{"formula": "PbThF6", "sg": "Cmme", "xc": "r2SCAN+rVV10", "volume of the unit cell [Å³]": 519.7, "number of formula units Z": 4}
{"formula": "chalcopyrite LiAlTe2", "xc": "PET-OMat-S (machine-learned potential)", "cell volume V [Å³]": 490.5, "number of formula units Z": 4, "volume per atom [Å³]": 30.66}
{"formula": "CsAlGeO4", "sg": "Pmma", "xc": "DFT-r2SCAN", "volume of the conventional unit cell [Å³]": 471.0, "number of atoms in the cell": 28}
{"formula": "cubic perovskite KZnF3", "sg": "Pm-3m", "xc": "SCAN", "unit cell volume (Z = 1) [Å³]": 65.52}
{"formula": "Ni2RhSi6", "sg": "Cmmm", "xc": "DFT-r2SCAN", "conventional cell volume [Å³]": 242.6, "number of formula units Z": 2}
{"formula": "Mg2HgS3", "sg": "Fdd2", "xc": "DFT-HSE06", "conventional cell volume [Å³]": 2273, "number of atoms in the cell": 96}
{"formula": "Zr4SiN3", "sg": "P2/m", "xc": "AM05", "unit cell volume [Å³]": 110.1, "number of atoms in the cell": 8}
{"formula": "Hf3Zr2VN6", "sg": "P3m1", "xc": "MACE-MPA-0 (machine-learned potential)", "unit cell volume [Å³]": 136.7, "number of atoms in the cell": 12}
{"formula": "BeGeP2", "sg": "I-42d", "xc": "HSE06+D3", "conventional cell volume (16 atoms) [Å³]": 268.0}
{"formula": "CuInSnO4", "sg": "Pmc2_1", "xc": "MACE-MPA-0 (machine-learned potential)", "unit-cell volume [Å³]": 174.1, "number of formula units Z": 2, "volume per atom [Å³]": 12.44}
{"formula": "HgZnSiS4", "sg": "I-4", "xc": "DFT-PBE", "unit cell volume (Z = 2) [Å³]": 327.4, "volume per atom [Å³]": 23.39}
{"formula": "Zr6Zn4InSn", "sg": "I4/mmm", "xc": "DFT-HSE06", "volume of the unit cell [Å³]": 470.3, "number of atoms in the cell": 24}
{"formula": "BaAl2Te4", "sg": "P4/nbm", "xc": "r2SCAN+rVV10", "unit-cell volume (Z = 2) [Å³]": 490.6, "volume per atom [Å³]": 35.04}
{"formula": "BaLaNO", "sg": "Pca2_1", "xc": "r2SCAN+rVV10", "remark": "doubtful: it relaxed to a cell whose proportions differ from the given one's by over 8%", "volume of the conventional unit cell (16 atoms) [Å³]": 368.8, "volume per atom [Å³]": 23.05}
{"formula": "Ba3Tb2P4S16", "sg": "Pbcn", "xc": "rev-vdW-DF2", "unit cell volume [Å³]": 2462, "number of atoms in the cell": 100}
{"formula": "TiCr3N2", "sg": "Imm2", "xc": "DFT-r2SCAN", "unit cell volume [Å³]": 119.2, "number of formula units Z": 2}